Calculated properties

At the r2SCAN meta-GGA level, Ta₂BSb [P6₃/mmc] shows a resistivity times mean free path along worst axis of 31.1 ×10⁻¹⁶ Ω m².

According to r2SCAN meta-GGA, Mn₅Fe₅C₄ [P1] has a resistivity times mean free path along worst axis of 24.8 ×10⁻¹⁶ Ω m² and a spin polarisation of current of 37 %.

At the r2SCAN meta-GGA level, KCo₂In₉ [P6/mmm] shows a resistivity times mean free path along worst axis of 51.1 ×10⁻¹⁶ Ω m².

At the r2SCAN meta-GGA level, HfCuGe [P6₃/mmc] shows a resistivity times mean free path along worst axis of 21.7 ×10⁻¹⁶ Ω m².

At the r2SCAN meta-GGA level, Ta₂Ni₂Ga [Cmmm] shows a resistivity times mean free path along worst axis of 22.6 ×10⁻¹⁶ Ω m².

According to r2SCAN meta-GGA, CaY₃Pd₁₂ [P4/mmm] has a resistivity times mean free path along worst axis of 20.5 ×10⁻¹⁶ Ω m².

According to r2SCAN meta-GGA, Ca₃Ni₆P₅ [Pmmn] has a resistivity times mean free path along worst axis of 34.4 ×10⁻¹⁶ Ω m².

According to r2SCAN meta-GGA, SrMg₉Al₃ [C2/m] has a resistivity times mean free path along worst axis of 22.0 ×10⁻¹⁶ Ω m².